According to r²SCAN+rVV10, cubic Ge (100) on cubic CdSe (100) has a work of interfacial separation of 1.39 J m-2, a minimum interfacial distance of 2.37 angstrom and an interface dipole Δ of -1.06 eV.
At the DFT-r2SCAN level, hexagonal HfCoZn (P-62m) shows a Fermi-level density of states g(E<sub>F</sub>) in the presence of SOC of 0.61 per eV per atom and a cohesive energy including spin-orbit coupling of 4.29 eV atom⁻¹.
At the DFT-HSE06 level, rhombohedral Mn<sub>3</sub>RhSe<sub>6</sub> (R3) shows a calculated E<sub>g</sub> (one spin channel) of 1.58 eV.
At the DD-RSH-CAM level, La-site Mg (Mg<sub>La</sub>) in tetragonal La<sub>4</sub>Si<sub>2</sub>O<sub>7</sub>Se<sub>3</sub> (I4<sub>1</sub>/amd) (16h position, fractional coordinates 0, 0.01, 0.33) shows a (+/-) thermodynamic transition level above the valence band edge of 0.97 eV and a (+/-) thermodynamic transition level below the conduction band edge of 2.92 eV.
At the DFT-HSE06 level, KMgBN2 (I-4m2) shows a calculated E<sub>g</sub>^dir of 2.504 eV.
At the DFT-r2SCAN level, orthorhombic Mg<sub>8</sub>Sn(1 1 0) (Cmcm) shows a work function Φ of 3.85 eV.
According to DFT-HSE06, tetragonal AgLiCdSiS<sub>4</sub> (I-4) (remark: without LO-TO splitting) has a highest Γ-point phonon frequency of 525 1/cm.
According to r²SCAN with HSE06's shift, amorphous Si<sub>3</sub>N (2.448 g/cc) (remark: a learned potential made the glass; this method failed a lab check: refractive index) has a real part of the refractive index at 633 nm of 3.581.
At the DFT-r2SCAN level, monoclinic Sc<sub>2</sub>Fe<sub>2</sub>RuAl(3 1 0) (C2/m) shows a surface energy per unit area of 1.90 J m-2.
According to r²SCAN + SOC, negative charge carriers (e⁻) in trigonal GaSiO<sub>3</sub> (P-31m) has a thermopower S with 1e+18 carriers/cm³ at 300 K of -382 uV/K, a thermopower S with 1e+19 carriers/cm³ at 300 K of -194 uV/K, a thermopower S with 1e+20 carriers/cm³ at 300 K of -60 uV/K and a thermopower S with 1e+21 carriers/cm³ at 300 K of -54 uV/K.
At the DFT-r2SCAN level, Ni12Ga3Ge (P4/mmm) shows a volume magnetization μ<sub>0M</sub> of 0.22 T and a P(E<sub>F</sub>) of -65 %.
According to DFT-PBEsol, a neutral Ta vacancy (V<sub>Ta</sub>) in tetragonal TaPd<sub>5</sub>Zn<sub>4</sub> (P4/mmm) (calculated in a cell of 40 atoms) has a mean density of states in a window of roughly ±0.4 eV centred on E<sub>F</sub> of 0.334 states/eV per atom.
At the r²SCAN+rVV10 level, tetragonal InGaP<sub>2</sub> (001) [zincblende (100)] on rhombohedral Ba<sub>2</sub>NF (10-14) shows a minimum interfacial distance of 1.85 angstrom.
At the r²SCAN+rVV10 level, C38H30Cl2O2P2Ru (P-1) shows an energy above hull (E<sub>hull</sub>) of 185 meV per atom, a cohesive energy per atom of 5.21 eV atom⁻¹ and a density of 1.56 g/cm³.
According to DFT-r2SCAN, monoclinic LiSrAuS<sub>2</sub> (P2/c) has an energy above hull (E<sub>hull</sub>) of 37 meV per atom, a cohesive energy per atom of 3.99 eV atom⁻¹, a density of 5.19 g/cm³ and a heat of formation with spin-orbit effects included of -1.440 eV atom⁻¹.
At the DFT-r2SCAN level, orthorhombic CaAlSn (Pnma) shows an absolute value of the nuclear quadrupole coupling constant of aluminum of 3.17 MHz, a highest NQR transition frequency for Al of 0.936 MHz, an electric field gradient V<sub>zz</sub> at Sn of 10.1 ×10²¹ V/m² and a tin electric field gradient (EFG) asymmetry parameter of 0.55.